Simulation summary

crystal  symmetry  case  method  net moment [μB per atom]
Cs<sub>2</sub>KU<sub>2</sub>O<sub>7</sub>  #63  -  r2SCAN+U  0.08
Ta2Ti2CN3  P3m1  on the lattice of Ta2W2CN3  SCAN  0.20